Calculations on CaCoNi2Ga4 (R-3m) (-0.75% biaxial strain in the (10-10) plane) with r2SCAN yield a perpendicular strain ε⊥ along the (10-10) normal of 0.601 %.